Calculated properties

| Crystal | Symmetry | Functional | Result |
|---|---|---|---|
| Mo2SiGe3 | No. 38 | PET-MAD-S 1.6 (machine-learned potential) | volume of the conventional unit cell 174.8 Å³; number of atoms in the cell 12 |
| InBN2 | No. 187 | rVV10 | unit-cell volume 62.79 Å³; number of formula units Z 1 |
| CrS | P21/c | r²SCAN | unit-cell volume 134.7 Å³; number of formula units Z 4 |
| cubic perovskite sodium tantalate | - | GGA-PBE | cell volume V 62.65 Å³; number of formula units Z 1; volume per atom 12.53 Å³ |
| scheelite-type YAsO4 | I41/a | HSE06 | unit cell volume 279.0 Å³; number of atoms in the cell 24; volume per atom 11.62 Å³ |
| Ba4Hf3Te10 | I4/mmm | PET-MAD-S 1.6 (machine-learned potential) | unit cell volume (34 atoms) 1243 Å³ |
| HfTa3Ir4Sn4 | P-43m | r²SCAN | unit cell volume (Z = 1) 241.4 Å³ |
| Au2Ag2CsRbP2 | No. 5 | TM | cell volume V 492.9 Å³; number of formula units Z 2; volume per atom 30.80 Å³ |
| CdBe2Se3 | No. 9 | r²SCAN | cell volume V 492.0 Å³; number of atoms in the cell 24 |
| FeLa2O4 | No. 139 | GGA-PBEsol | volume of the conventional unit cell (Z = 2) 181.7 Å³; volume per atom 12.98 Å³ |
| chalcopyrite zinc tin phosphide | - | PET-MAD-S 1.6 (machine-learned potential) | volume of the unit cell 362.8 Å³; number of formula units Z 4 |
| MnCaO2 | No. 15 | r²SCAN+U | cell volume 394.2 Å³; number of formula units Z 8 |
| In2Mg | No. 155 | LDA | conventional cell volume (hexagonal axes) 425.2 Å³; number of formula units Z 6 |
| Al2LuYO6 | No. 121 | SevenNet-l3i5 (machine-learned potential) | unit cell volume (20 atoms) 203.0 Å³; volume per atom 10.15 Å³ |
| Rb2MgZn2Se4 | C2/m | r²SCAN-L | unit-cell volume 473.3 Å³; number of formula units Z 2 |
| NiCaSb | No. 198 | GGA-PBE | unit cell volume (Z = 4) 282.7 Å³; volume per atom 23.56 Å³ |